Calculated properties

bilayer NbFeTe4 / r²SCAN+rVV10 / layer-breathing force constant per unit area (K<sub>z</sub>) 52.9 GPa/nm / shear stiffness 19.3 GPa/nm / interlayer distance between facing atomic planes 2.783 angstrom
bilayer NbSe<sub>2</sub> (space group 160) / r²SCAN+rVV10 / layer-breathing force constant per unit area (K<sub>z</sub>) 74.6 GPa/nm / shear stiffness 17.2 GPa/nm / interlayer distance between facing atomic planes 3.112 angstrom
two-layer FeGa<sub>2</sub>S<sub>4</sub> slab / r²SCAN+rVV10 / layer-breathing force constant per unit area (K<sub>z</sub>) 46.8 GPa/nm / shear stiffness 12.0 GPa/nm / interlayer distance between facing atomic planes 3.19 angstrom